Computed values

compound & symmetry & case & theory & remark & result \\
\hline
Zn2Co3O8 & P-1, triclinic & - & r²SCAN+U & - & atomic volume 9.8 Å³ per atom \\
CoPdPt2 & P4/mmm, tetragonal & - & r2SCAN & - & shear modulus G 90.6 GPa; tensile modulus 240 GPa; Poisson ratio 0.32; density 16.2 g/cm^3; modulus of hydrostatic compression 226 GPa; AU 0.77 \\
K2NaInAs2 & Ibam, orthorhombic & p-type conduction & HSE06 with spin–orbit coupling & - & absolute Seebeck coefficient S(T = 300 K) at doping level N = 1e+18 cm⁻³ 546 uV/K; absolute Seebeck coefficient S(T = 300 K) at doping level N = 1e+19 cm⁻³ 348 uV/K; absolute Seebeck coefficient S(T = 300 K) at doping level N = 1e+20 cm⁻³ 160 uV/K; absolute Seebeck coefficient S(T = 300 K) at doping level N = 1e+21 cm⁻³ 50 uV/K \\
NaGeS2 & P2/m, monoclinic & - & r2SCAN & - & energy above the convex hull 15 meV atom⁻¹; E_coh 3.54 eV atom⁻¹; density 2.78 g/cm^3 \\
Ca2Rh3P3 & Pmmn, orthorhombic & - & r2SCAN & metallic, and in good metals electrons carry most of the heat & Pugh's ratio B/G 1.93; speed of sound (longitudinal) 6.17 km s⁻¹; vt 3.42 km s⁻¹; average sound velocity 3.80 km s⁻¹; T_Debye 443 K; glass limit of κ_lat 1.1 W m⁻¹ K⁻¹ \\
WMnCo2 & Fm-3m & - & r²SCAN with spin–orbit coupling & - & orbital moment per W atom (M ∥ a) -0.053 Bohr magnetons; orbital moment per Mn atom (M ∥ a) 0.017 Bohr magnetons; orbital moment per Co atom (M ∥ a) 0.079 Bohr magnetons \\
Zr2SnS2Se4 & P3m1, trigonal & - & r²SCAN+D3(BJ) & - & formation enthalpy -1.27 eV atom⁻¹ \\
Y2Hf2O5Se2 & I4/mmm, tetragonal & Va_O, 8g (0, 0.5, 0.1) & DD-RSH-CAM & further charges may be stable & (+2/+1) thermodynamic transition level above the valence band edge 1.22 eV; (+2/+1) thermodynamic transition level below the conduction band edge 2.39 eV; (+1/0) thermodynamic transition level above the valence band edge 1.79 eV; donor ionization energy (+1/0) 1.83 eV \\
La6IrZn5 & Cmmm, orthorhombic & - & r2SCAN & - & interband contribution to ε2 at 3 eV 9.2; interband contribution to ε2 at 5 eV 7.5 \\
Hg2NI & P6_3/mmc, hexagonal & - & PBEsol & - & formation enthalpy 0.15 eV atom⁻¹ \\
TiSnS4 & C2/m, monoclinic & - & r²SCAN+rVV10 & - & shear modulus G 22.5 GPa; tensile modulus 56.0 GPa; Poisson ratio 0.24; density 3.79 g/cm^3; modulus of hydrostatic compression 26.7 GPa; AU 4.8 \\
C13H7Cl2FO2 & P2_1, monoclinic & - & r²SCAN+rVV10 shifted to the HSE06 gap & - & b-axis refractive index at 589 nm 1.66; n(589 nm) at 39° from c 1.84; index of refraction at 589 nm along a principal axis tilted 25° from a 2.09 \\